formula & symmetry & case & method & remark & result \\
\hline
Ag2Cl6F & C2/c & - & r2SCAN+rVV10 & - & plasma frequency 0.98 eV; rms Fermi velocity 1.30 ×10⁵ m/s; resistivity times mean free path 73.7 ×10⁻¹⁶ Ω m²; lowest plasma frequency 0.50 eV; highest plasma frequency 1.52 eV; resistivity times mean free path along best axis 33.1 ×10⁻¹⁶ Ω m² \\
corundum-type In$_2$S$_3$ & - & holes & r2SCAN+SOC & The undoped crystal's own electrons and holes change the coefficient by 10 μV/K or more up to 10¹⁸ per cm³ at 900 K, and the second set's often at heavier doping and lower temperature too. Those values hang on the gap, and on giving electrons and holes the same relaxation time. r2SCAN usually makes a gap too narrow. HSE06 gives these bands a gap of 1.40 eV & Seebeck coefficient at 600 K (doping 1e+18 per cm³) 738 μV/K; Seebeck coefficient at 600 K (doping 1e+19 per cm³) 540 μV/K; Seebeck coefficient at 600 K (doping 1e+20 per cm³) 343 μV/K; Seebeck coefficient at 600 K (doping 1e+21 per cm³) 166 μV/K \\